Computed values

When NaNpO2(CO3) (space group Pmn21, orthorhombic) is calculated with r2SCAN meta-GGA, the electron effective mass along a is 35 m_0. When Pd4Au3Ge (space group I4/mmm, tetragonal) is calculated with r2SCAN meta-GGA, the real part of the relative permittivity at 633 nm is -6.9 and the ε″(633 nm) is 18. When Na2NiTiO4 (space group C2/c, monoclinic) is calculated with r2SCAN+U, the V/N is 10.4 A^3/atom. When CrMnCoGe (space group F-43m) is calculated with r2SCAN meta-GGA, the total magnetic moment per atom is 0.50 Bohr magnetons per atom. We ran r2SCAN shifted to the HSE06 gap on BaLaON (space group Pmc21) and found that its zero-frequency electronic refractive index is 2.21, its optical dielectric constant is 4.88, its RI at 589 nm is 2.37, its Δn(λ → ∞) is 0.163, its birefringence at a wavelength of 589 nm is 0.227 and its E_onset (direct absorption, α = 1/μm) is 2.59 eV. We ran r2SCAN meta-GGA on magnesium ultraphosphate (space group Cmce, orthorhombic) and found that its electron effective mass along a is 0.53 m_0, its electron effective mass along the c axis is 0.57 m_0 and its electron effective mass me* along the b direction is 0.62 m_0. When C4H12Br2CuN20 (space group P4nc) is calculated with SevenNet-l3i5+D3(BJ) (machine-learned potential), the lowest Γ-point phonon frequency excluding acoustic modes (imaginary reported as negative) is -25.65 1/cm. We ran r2SCAN+U+rVV10 on C14H26Mo2N3NaO17 (space group P1) and found that its energy above the convex hull is 161 meV per atom and its mass density is 2.14 g cm⁻³. We ran r2SCAN meta-GGA on SrPdAgSi2 (space group I-4m2, tetragonal) and found that its compression modulus is 94 GPa. When YbOsSi (space group P4/nmm, tetragonal) is calculated with HSE06 hybrid DFT, the calculated band gap Eg is 0.00 eV. When CuIrS2 (space group R-3m, rhombohedral) is calculated with r2SCAN meta-GGA, the energy spacing of the two uppermost valence bands is 0.18 eV. We ran r2SCAN meta-GGA on BaSnNb2O8 (space group C2/m, monoclinic) and found that its Ba-site Vzz is -15.0 ×10²¹ V/m², its Ba quadrupolar asymmetry parameter ηQ is 0.64, its modulus of the barium nuclear quadrupole coupling e²Qq/h is 85.5 MHz, its highest ν_NQR(Ba) is 45.6 MHz, its Sn-site Vzz is -4.67 ×10²¹ V/m² and its Sn quadrupolar asymmetry parameter ηQ is 0.24.